DFT results

Within r²SCAN, IrLaSr2O6 (space group R-3) is found to have a Pugh's ratio B/G of 3.24, a longitudinal wave velocity of 5.20 km/s, a sound velocity v_T (shear mode) of 2.43 km/s, a v_m of 2.74 km/s, a θ_Debye of 332 K and a minimum lattice thermal conductivity of 0.93 W m⁻¹ K⁻¹.